First-principles data

## LaPt4In (Cmmm, #65)
r2SCAN results
ε2^inter(0.5 eV): 82
ε2^inter(0.75 eV): 40
ε2^inter(1 eV): 41
ε2^inter(1.25 eV): 26
ε2^inter(1.5 eV): 23
ε2^inter(2 eV): 22

## C7H4N2O2 (P212121, #19)
r2SCAN+rVV10 results
nitrogen 2p occupation number per atom: 2.5
occupied N 2p band centre relative to the VBM: -5.04 eV

## (001)-oriented inverse trirutile Cr2TeO6 surface, terminated by half a layer of TeO2, with CrO2 beneath, from the bulk band edges
r2SCAN+U results
CBM depth below vacuum: 4.02 eV

## Sc3Ga5O12 (Ia-3d, #230)
r2SCAN results
vibrational free energy F_vib at T = 50 K: 70 meV/atom
vibrational free energy F_vib at T = 100 K: 69 meV/atom
vibrational free energy F_vib at T = 200 K: 61 meV/atom
vibrational free energy F_vib at T = 298 K: 46 meV/atom
vibrational free energy F_vib at T = 600 K: -35 meV/atom
vibrational free energy F_vib at T = 1000 K: -197 meV/atom